Computed values

cubic Nb6NiRh in Pm-3
functional: DFT-r2SCAN
reflectance (450 nm): 67 %
reflectance (550 nm): 66 %
reflectance (633 nm): 66 %
reflectance (650 nm): 66 %

tetragonal La2RuRh3Ge4 in P-4m2
functional: DFT-r2SCAN
reflectance (450 nm): 44 %
reflectance (550 nm): 45 %
reflectance (633 nm): 45 %
reflectance (650 nm): 45 %

tetragonal Y5AgGa4 in P4/mmm
functional: DFT-r2SCAN
reflectance (450 nm): 60 %
reflectance (550 nm): 60 %
reflectance (633 nm): 60 %
reflectance (650 nm): 60 %

orthorhombic Y5ScRh6 in Cmmm
functional: DFT-r2SCAN
reflectance (450 nm): 30 %
reflectance (550 nm): 44 %
reflectance (633 nm): 54 %
reflectance (650 nm): 57 %

orthorhombic TaNb12Bi3 in Pmmm
functional: DFT-r2SCAN
reflectance (450 nm): 57 %
reflectance (550 nm): 57 %
reflectance (633 nm): 59 %
reflectance (650 nm): 59 %

cubic MgCuSn in F-43m
functional: DFT-r2SCAN
reflectance (450 nm): 47 %
reflectance (550 nm): 21 %
reflectance (633 nm): 52 %
reflectance (650 nm): 66 %

Ca2ZrIr3 in P63/mmc
functional: DFT-r2SCAN
reflectance (450 nm): 47 %
reflectance (550 nm): 55 %
reflectance (633 nm): 56 %
reflectance (650 nm): 56 %

tetragonal La2SnAs4 in P-4m2
functional: r²SCAN+rVV10
reflectance (450 nm): 42 %
reflectance (550 nm): 38 %
reflectance (633 nm): 41 %
reflectance (650 nm): 45 %

orthorhombic Hf2Rh5Au in Pbam
functional: DFT-r2SCAN
reflectance (450 nm): 57 %
reflectance (550 nm): 47 %
reflectance (633 nm): 44 %
reflectance (650 nm): 46 %

Zr6ZnIn5 in Cmmm
functional: DFT-r2SCAN
reflectance (450 nm): 45 %
reflectance (550 nm): 44 %
reflectance (633 nm): 47 %
reflectance (650 nm): 48 %

Zr2As2TeS in Imm2
functional: DFT-r2SCAN
reflectance (450 nm): 41 %
reflectance (550 nm): 44 %
reflectance (633 nm): 44 %
reflectance (650 nm): 45 %

tetragonal Sr2ScPd4Ge3 in P-4m2
functional: DFT-r2SCAN
reflectance (450 nm): 49 %
reflectance (550 nm): 46 %
reflectance (633 nm): 54 %
reflectance (650 nm): 54 %

tetragonal ordered Hf0.5Ti0.5Rh in P4/mmm
functional: DFT-r2SCAN
reflectance (450 nm): 46 %
reflectance (550 nm): 47 %
reflectance (633 nm): 49 %
reflectance (650 nm): 49 %

cubic Pt4AuSe8 in F-43m
functional: DFT-r2SCAN
reflectance (450 nm): 46 %
reflectance (550 nm): 44 %
reflectance (633 nm): 40 %
reflectance (650 nm): 39 %

Ta2CTe2 in P-3m1
functional: r²SCAN+rVV10
reflectance (450 nm): 45 %
reflectance (550 nm): 35 %
reflectance (633 nm): 48 %
reflectance (650 nm): 50 %

tetragonal Pd2Pt4In2B in I4/mmm
functional: DFT-r2SCAN
reflectance (450 nm): 56 %
reflectance (550 nm): 61 %
reflectance (633 nm): 65 %
reflectance (650 nm): 65 %